First-principles data

crystal, space group, system, theory, remark, result
tetragonal Cu₆NbS₈Ta, P-4m2, electron transport, r²SCAN+SOC, -, "S (600 K, doping 1e+18 cm⁻³) -689 μV K⁻¹; S (600 K, doping 1e+19 cm⁻³) -491 μV K⁻¹; S (600 K, doping 1e+20 cm⁻³) -298 μV K⁻¹; S (600 K, doping 1e+21 cm⁻³) -120 μV K⁻¹"
orthorhombic INZn₂, Pnma, mobile holes (h⁺), HSE06+SOC, -, "S (600 K, doping 1e+18 cm⁻³) 751 μV K⁻¹; S (600 K, doping 1e+19 cm⁻³) 553 μV K⁻¹; S (600 K, doping 1e+20 cm⁻³) 358 μV K⁻¹; S (600 K, doping 1e+21 cm⁻³) 177 μV K⁻¹"
monoclinic S₆Sb₃Sc, P2₁/m, electron transport, HSE06+SOC, -, "S (600 K, doping 1e+18 cm⁻³) -564 μV K⁻¹; S (600 K, doping 1e+19 cm⁻³) -366 μV K⁻¹; S (600 K, doping 1e+20 cm⁻³) -173 μV K⁻¹; S (600 K, doping 1e+21 cm⁻³) -42 μV K⁻¹"
tetragonal calcium hydride bromide, P4/nmm, electron transport, HSE06+SOC, -, "S (600 K, doping 1e+18 cm⁻³) -625 μV K⁻¹; S (600 K, doping 1e+19 cm⁻³) -427 μV K⁻¹; S (600 K, doping 1e+20 cm⁻³) -236 μV K⁻¹; S (600 K, doping 1e+21 cm⁻³) -82 μV K⁻¹"
monoclinic ordered GeTe₀.₅S₀.₅, P2₁/m, mobile holes (h⁺), HSE06+SOC, -, "S (600 K, doping 1e+18 cm⁻³) 600 μV K⁻¹; S (600 K, doping 1e+19 cm⁻³) 408 μV K⁻¹; S (600 K, doping 1e+20 cm⁻³) 245 μV K⁻¹; S (600 K, doping 1e+21 cm⁻³) 95 μV K⁻¹"
Sn2SeS3, Pm, electrons, r²SCAN+SOC, -, "S (600 K, doping 1e+18 cm⁻³) -643 μV K⁻¹; S (600 K, doping 1e+19 cm⁻³) -446 μV K⁻¹; S (600 K, doping 1e+20 cm⁻³) -253 μV K⁻¹; S (600 K, doping 1e+21 cm⁻³) -91 μV K⁻¹"
rhombohedral AgS₃Sn₂Te, R-3m, electron transport, HSE06+SOC, -, "S (600 K, doping 1e+18 cm⁻³) -300 μV K⁻¹; S (600 K, doping 1e+19 cm⁻³) -400 μV K⁻¹; S (600 K, doping 1e+20 cm⁻³) -225 μV K⁻¹; S (600 K, doping 1e+21 cm⁻³) -70 μV K⁻¹"
orthorhombic AgBaSSe₂Y, Cmcm, mobile holes (h⁺), HSE06+SOC, -, "S (600 K, doping 1e+18 cm⁻³) 570 μV K⁻¹; S (600 K, doping 1e+19 cm⁻³) 375 μV K⁻¹; S (600 K, doping 1e+20 cm⁻³) 199 μV K⁻¹; S (600 K, doping 1e+21 cm⁻³) 80 μV K⁻¹"
Bi3AsTe6, R3m, electrons, r²SCAN+SOC, "The undoped crystal's own electrons and holes change the coefficient by 10 μV/K or more up to 10¹⁹ per cm³ at 300 K, up to 10¹⁹ at 600 K and up to 10²⁰ at 900 K, and the second set's often at heavier doping and lower temperature too. Those values, of which some even have their sign reversed, hang on the gap, and on giving electrons and holes the same relaxation time. r2SCAN usually makes a gap too narrow. HSE06 gives these bands a gap of 0.07 eV", "S (600 K, doping 1e+20 cm⁻³) -101 μV K⁻¹"
monoclinic Ag₂CdSSnTe₃, Cm, mobile holes (h⁺), HSE06+SOC, -, "S (600 K, doping 1e+18 cm⁻³) 532 μV K⁻¹; S (600 K, doping 1e+19 cm⁻³) 348 μV K⁻¹; S (600 K, doping 1e+20 cm⁻³) 191 μV K⁻¹; S (600 K, doping 1e+21 cm⁻³) 92 μV K⁻¹"
trigonal lutetium oxysulfide, P-3m1, mobile holes (h⁺), HSE06+SOC, -, "S (600 K, doping 1e+18 cm⁻³) 659 μV K⁻¹; S (600 K, doping 1e+19 cm⁻³) 462 μV K⁻¹; S (600 K, doping 1e+20 cm⁻³) 270 μV K⁻¹; S (600 K, doping 1e+21 cm⁻³) 105 μV K⁻¹"
tetragonal samarium ditelluride, P4/nmm, mobile holes (h⁺), r²SCAN+SOC, "The undoped crystal's own electrons and holes change the coefficient by 10 μV/K or more up to 10²⁰ per cm³ at 300 K, up to 10²¹ at 600 K and up to 10²¹ at 900 K, and the second set's often at heavier doping and lower temperature too. Those values hang on the overlap, and on giving electrons and holes the same relaxation time. r2SCAN can close a real gap", "S (600 K, doping 1e+18 cm⁻³) 2 μV K⁻¹; S (600 K, doping 1e+19 cm⁻³) 2 μV K⁻¹; S (600 K, doping 1e+20 cm⁻³) 2 μV K⁻¹; S (600 K, doping 1e+21 cm⁻³) 0 μV K⁻¹"